[r²SCAN] Y-Mg-Ag compound YMgAg4 in C2/m: bulk modulus B_0 = 78 GPa
[r2SCAN+D3(BJ)] ordered TiWS2.5Se1.5 in Cm: average volume per atom = 19.3 Å3/atom
[r²SCAN] nickel tin boride (Ni6Sn2B) in Fm-3m, 119Sn Mössbauer parameters: Sn Mössbauer shift δ (w.r.t. CaSnO3 or SnO2) = 1.32 mm/s, Sn quadrupole splitting = 0.00 mm/s
[r2SCAN shifted to the HSE06 gap] CsMnSe2O8 in C2/m: direct absorption onset at α = 1 μm⁻¹ = 4.37 eV, theoretical optical absorption onset relative to E_g = 1.55 eV, direct absorption onset at α = 10 μm⁻¹ = 4.41 eV, direct absorption coefficient at 589 nm = 0.00 per μm, ideal solar conversion efficiency of a 0.5 micron thick PV cell without phonon-assisted absorption = 0.1 %
[r²SCAN] L21 InPd2Gd: bulk modulus B_0 = 110 GPa
[r²SCAN] La-Ni-Ir compound LaNiIr in C2/m: V_zz(La) = -13.6 ×10²¹ V/m², quadrupole asymmetry parameter for lanthanum = 0.54, magnitude of the La quadrupole coupling constant = 67.6 MHz, highest ν_NQR(La) = 14.0 MHz, V_zz(Ni) = 4.06 ×10²¹ V/m², quadrupole asymmetry parameter for nickel = 0.91
[HSE] β-trisilicon tetranitride, vacancy–oxygen defect pair (V_Si–O_i) (remark: v_Si–O_i(0) can rearrange into a lower defect; v_Si–O_i can rearrange into a lower defect; v_Si can rearrange into a lower defect): E_b for neutral defects (energy released on pairing) = 2.57 eV
[r2SCAN+rVV10] Fd-3m ZnCr2O4(100) on P63mc BeO(10-10): minimum distance across the interface d_min = 1.61 Å